We ran DFT (PBEsol) on Mg2ZnS3 (Cc, No. 9) and found that its calculated energy band gap is 2.86 eV. We ran B1WC on BeS (P-3m1, No. 164) and found that its calculated energy band gap is 4.62 eV. In experiments on BeS (F-43m), the band gap is 5.5 eV. We ran hybrid DFT (HSE06) on K2VTe3O12 (R-3m, No. 166) and found that its calculated energy band gap is 2.64 eV. We ran r2SCAN+U on Ca2MnZrO6 (P21/c, No. 14) and found that its calculated energy band gap is 2.56 eV. When Rb7GdFe6O2(PO4)8 (P-1, No. 2) is calculated with r2SCAN+U, the calculated energy band gap is 2.60 eV. We ran DFT (PBEsol) on BaBi2 (C2/m, No. 12) and found that its calculated energy band gap is 0.00 eV. We ran PBEsol+U on NaSrTiNbO6 (F-43m, No. 216) and found that its calculated energy band gap is 1.90 eV. We ran evGW0@PBEsol on Ca2CO4 (Pnma) and found that its calculated energy band gap is 6.29 eV. We ran Hartree-Fock on Ga2S2Se (Cc) (-2% biaxial strain in the (001) plane) and found that its calculated energy band gap is 9.20 eV. When Ba3Ge2Bi (Pmc21) is calculated with hybrid DFT (HSE06), the calculated energy band gap is 0.00 eV. When YScO3 (Pnma, No. 62) (-3% strain applied along the [001] axis) is calculated with HSE12s, the calculated energy band gap is 6.79 eV. In experiments on YScO3 (amorphous), the band gap is 6.0 eV (film). When NpB2 (P6/mmm, No. 191) is calculated with hybrid DFT (HSE06), the calculated energy band gap is 0.00 eV. We ran DFT (r2SCAN) on the (10-10) surface of La3AuAl3Si2 (P-62m) (12.5 Å film) and found that its calculated energy band gap is 0.00 eV. When Li3UN3 (P-31m) is calculated with hybrid DFT (HSE06), the calculated energy band gap is 2.71 eV. We ran hybrid DFT (HSE06) on Ni7PtSn8 (P-3m1, No. 164) (-2.25% strain applied along the [1-100] axis) and found that its calculated energy band gap is 0.00 eV. When CsCu2BiCl6 (R-3) (-3% uniaxial strain along [0001]) is calculated with hybrid DFT (HSE06), the calculated energy band gap is 3.44 eV.